Simulation summary

monoclinic Ir2 Rh4 W1 (space group C2/m) by r2SCAN → energy above hull (E_hull) 36 meV per atom, atomization energy per atom 6.45 eV/atom, DOS at the Fermi level 0.89 per eV per atom, bare Sommerfeld coefficient 14.63 mJ/(mol K²), ρ_calc 16.46 g/cm3, spin-orbit-corrected formation energy per atom -0.170 eV/atom
monoclinic Cd2 Cl12 Tl5 (space group C2/m) by r2SCAN+rVV10 → energy above hull (E_hull) 64 meV per atom, atomization energy per atom 2.75 eV/atom, DOS at the Fermi level 0.36 per eV per atom, bare Sommerfeld coefficient 16.1 mJ/(mol K²), ρ_calc 5.25 g/cm3, spin-orbit-corrected formation energy per atom -1.120 eV/atom
CsCrH3 (space group P63/mmc) by r2SCAN → energy above hull (E_hull) 18 meV per atom, atomization energy per atom 2.41 eV/atom, DOS at the Fermi level 0.07 per eV per atom, bare Sommerfeld coefficient 0.85 mJ/(mol K²), ρ_calc 3.39 g/cm3
tetragonal In1 La1 Mg1 Zn2 (space group I-4m2) by r2SCAN → energy above hull (E_hull) 0.0 meV per atom, atomization energy per atom 2.63 eV/atom, DOS at the Fermi level 0.48 per eV per atom, bare Sommerfeld coefficient 5.65 mJ/(mol K²), ρ_calc 6.04 g/cm3
rhombohedral Ce2 Co15 Ga2 (space group R-3m) by r2SCAN → energy above hull (E_hull) 94 meV per atom, atomization energy per atom 4.52 eV/atom, DOS at the Fermi level 0.71 per eV per atom, bare Sommerfeld coefficient 31.9 mJ/(mol K²), ρ_calc 8.74 g/cm3
orthorhombic B3 Ir1 W3 (space group Cmcm) by r2SCAN → energy above hull (E_hull) 55 meV per atom, atomization energy per atom 7.41 eV/atom, DOS at the Fermi level 0.47 per eV per atom, bare Sommerfeld coefficient 7.77 mJ/(mol K²), ρ_calc 16.66 g/cm3, spin-orbit-corrected formation energy per atom -0.302 eV/atom
ZnGeAsP (space group R3m) by r2SCAN → energy above hull (E_hull) 48 meV per atom, atomization energy per atom 3.11 eV/atom, DOS at the Fermi level 0.03 per eV per atom, bare Sommerfeld coefficient 0.32 mJ/(mol K²), ρ_calc 4.73 g/cm3
Ta3NbW (space group C2/m) by r2SCAN → energy above hull (E_hull) 16 meV per atom, atomization energy per atom 7.69 eV/atom, DOS at the Fermi level 1.07 per eV per atom, bare Sommerfeld coefficient 12.55 mJ/(mol K²), ρ_calc 15.55 g/cm3, spin-orbit-corrected formation energy per atom -0.035 eV/atom
Ni7Ir (space group Fm-3m) by r2SCAN → energy above hull (E_hull) 16 meV per atom, atomization energy per atom 4.95 eV/atom, DOS at the Fermi level 1.27 per eV per atom, bare Sommerfeld coefficient 23.84 mJ/(mol K²), ρ_calc 11.22 g/cm3, spin-orbit-corrected formation energy per atom 0.005 eV/atom
tetragonal Al2 Co1 Cu2 Hf2 Pd1 (space group P-4m2) by r2SCAN → energy above hull (E_hull) 32 meV per atom, atomization energy per atom 5.08 eV/atom, DOS at the Fermi level 0.33 per eV per atom, bare Sommerfeld coefficient 6.32 mJ/(mol K²), ρ_calc 9.79 g/cm3, spin-orbit-corrected formation energy per atom -0.511 eV/atom
monoclinic Na3 Te6 Ti2 Y1 (space group C2/m) by r2SCAN+rVV10 → energy above hull (E_hull) 27 meV per atom, atomization energy per atom 3.87 eV/atom, DOS at the Fermi level 0.10 per eV per atom, bare Sommerfeld coefficient 2.9 mJ/(mol K²), ρ_calc 4.98 g/cm3, spin-orbit-corrected formation energy per atom -1.144 eV/atom
In5I5Br (space group C2/m) by r2SCAN+rVV10 → energy above hull (E_hull) 90 meV per atom, atomization energy per atom 2.50 eV/atom, DOS at the Fermi level 0.26 per eV per atom, bare Sommerfeld coefficient 6.7 mJ/(mol K²), ρ_calc 4.97 g/cm3, spin-orbit-corrected formation energy per atom -0.484 eV/atom